DFT results

Crystal & Symmetry & Functional & Result \\
\hline
Sc5Sn2Sb2 & Cmce & r²SCAN & energy above the convex hull 0.0 meV atom⁻¹; energy of cohesion 4.45 eV/atom; electronic density of states at the Fermi level N(E$_F$) 0.57 per eV per atom; bare Sommerfeld coefficient 12.15 mJ/(mol K²); density 5.44 g/cm3; ΔE$_f$ with SOC -0.918 eV/atom \\
YThPt6 & P4/mmm & r²SCAN & energy above the convex hull 0.0 meV atom⁻¹; energy of cohesion 6.64 eV/atom; electronic density of states at the Fermi level N(E$_F$) 0.37 per eV per atom; bare Sommerfeld coefficient 6.96 mJ/(mol K²); density 17.25 g/cm3; ΔE$_f$ with SOC -1.077 eV/atom \\
LaY$_3$Au$_4$ & R$\bar{3}$m, #166 & r²SCAN & energy above the convex hull 59 meV atom⁻¹; energy of cohesion 4.63 eV/atom; electronic density of states at the Fermi level N(E$_F$) 0.52 per eV per atom; bare Sommerfeld coefficient 9.76 mJ/(mol K²); density 10.27 g/cm3; ΔE$_f$ with SOC -0.911 eV/atom \\
Zr$_6$CuAs$_2$ & P$\bar{6}$2m, #189 & r²SCAN & energy above the convex hull 21 meV atom⁻¹; energy of cohesion 5.60 eV/atom; electronic density of states at the Fermi level N(E$_F$) 0.82 per eV per atom; bare Sommerfeld coefficient 17.46 mJ/(mol K²); density 7.10 g/cm3 \\
Ti$_6$RuBi$_2$ & P$\bar{6}$2m, #189 & r²SCAN & energy above the convex hull 116 meV atom⁻¹; energy of cohesion 4.57 eV/atom; electronic density of states at the Fermi level N(E$_F$) 0.71 per eV per atom; bare Sommerfeld coefficient 14.94 mJ/(mol K²); density 7.92 g/cm3; ΔE$_f$ with SOC -0.219 eV/atom \\
ScZr2Si2 & P4/mbm & r²SCAN & energy above the convex hull 21 meV atom⁻¹; energy of cohesion 5.82 eV/atom; electronic density of states at the Fermi level N(E$_F$) 0.66 per eV per atom; bare Sommerfeld coefficient 7.75 mJ/(mol K²); density 5.01 g/cm3 \\
Hf$_3$Ni$_4$Ge$_2$Si$_2$ & Immm, #71 & r²SCAN & energy above the convex hull 0.0 meV atom⁻¹; energy of cohesion 5.79 eV/atom; electronic density of states at the Fermi level N(E$_F$) 0.22 per eV per atom; bare Sommerfeld coefficient 5.8 mJ/(mol K²); density 10.31 g/cm3; ΔE$_f$ with SOC -0.807 eV/atom \\
Fe$_3$Co & Immm, #71 & r²SCAN & energy above the convex hull 2 meV atom⁻¹; energy of cohesion 4.81 eV/atom; electronic density of states at the Fermi level N(E$_F$) 0.34 per eV per atom; bare Sommerfeld coefficient 3.16 mJ/(mol K²); density 8.17 g/cm3 \\
Mn$_2$AgAu$_6$ & C2/m, #12 & r²SCAN & energy above the convex hull 41 meV atom⁻¹; energy of cohesion 3.50 eV/atom; electronic density of states at the Fermi level N(E$_F$) 0.29 per eV per atom; bare Sommerfeld coefficient 6.21 mJ/(mol K²); density 15.17 g/cm3; ΔE$_f$ with SOC -0.189 eV/atom \\
YGa & Pm-3m & r²SCAN & energy above the convex hull 118 meV atom⁻¹; energy of cohesion 4.13 eV/atom; electronic density of states at the Fermi level N(E$_F$) 0.38 per eV per atom; bare Sommerfeld coefficient 1.80 mJ/(mol K²); density 5.81 g/cm3 \\
TlBa$_3$I$_2$ & Immm, #71 & r2SCAN+rVV10 & energy above the convex hull 7 meV atom⁻¹; energy of cohesion 3.26 eV/atom; electronic density of states at the Fermi level N(E$_F$) 0.55 per eV per atom; bare Sommerfeld coefficient 7.74 mJ/(mol K²); density 5.45 g/cm3; ΔE$_f$ with SOC -1.294 eV/atom \\
CaRhB$_4$ & Cmmm, #65 & r²SCAN & energy above the convex hull 101 meV atom⁻¹; energy of cohesion 5.85 eV/atom; electronic density of states at the Fermi level N(E$_F$) 0.12 per eV per atom; bare Sommerfeld coefficient 1.74 mJ/(mol K²); density 5.09 g/cm3 \\
Ni$_2$Pd & Fd$\bar{3}$m, #227 & r²SCAN & energy above the convex hull 81 meV atom⁻¹; energy of cohesion 4.40 eV/atom; electronic density of states at the Fermi level N(E$_F$) 1.39 per eV per atom; bare Sommerfeld coefficient 9.81 mJ/(mol K²); density 10.23 g/cm3 \\
Zn7Ga12Al & R-3 & r²SCAN & energy above the convex hull 108 meV atom⁻¹; energy of cohesion 2.29 eV/atom; electronic density of states at the Fermi level N(E$_F$) 0.34 per eV per atom; bare Sommerfeld coefficient 16.0 mJ/(mol K²); density 6.25 g/cm3 \\
Au$_2$ZrTe$_3$ & P2$_1$/m, #11 & r2SCAN+rVV10 & energy above the convex hull 46 meV atom⁻¹; energy of cohesion 4.03 eV/atom; electronic density of states at the Fermi level N(E$_F$) 0.12 per eV per atom; bare Sommerfeld coefficient 1.74 mJ/(mol K²); density 8.74 g/cm3; ΔE$_f$ with SOC -0.508 eV/atom \\
YTa$_2$B$_6$ & P6/mmm, #191 & r²SCAN & energy above the convex hull 73 meV atom⁻¹; energy of cohesion 7.05 eV/atom; electronic density of states at the Fermi level N(E$_F$) 0.21 per eV per atom; bare Sommerfeld coefficient 4.41 mJ/(mol K²); density 9.63 g/cm3; ΔE$_f$ with SOC -0.697 eV/atom \\